First-principles data

trigonal Ga$_2$NP (P3m1) by vdW-DF => volume of the unit cell (Z = 1) 68.72 Å³
trigonal B$_2$NP (P3m1) by PET-OMAD-S (machine-learned potential) => volume of the unit cell (4 atoms) 34.71 Å³
tetragonal NbGeAs (P4/nmm) by r2SCAN meta-GGA => volume of the unit cell (6 atoms) 102.2 Å³, volume per atom 17.03 Å³
rhombohedral GaAl$_4$As$_5$ (R3m) by GFN1-xTB (tight binding) => volume of the unit cell (hexagonal axes) 664.2 Å³, number of formula units Z 3
tetragonal LaRhAs (I4$_1$md) by r2SCAN meta-GGA => volume of the unit cell 264.4 Å³, number of formula units Z 4, volume per atom 22.03 Å³
cubic VZn$_3$ (Pm$\bar{3}$m) by WC => volume of the unit cell 52.77 Å³, number of atoms in the cell 4
tetragonal Pb$_2$ZrSnO$_6$ (P4/mmm) by DFT (PBEsol) => volume of the unit cell 138.6 Å³, number of formula units Z 1
orthorhombic La$_2$Ni$_3$Ge$_5$ (Ibam) by r2SCAN meta-GGA => volume of the unit cell 706.0 Å³, number of formula units Z 4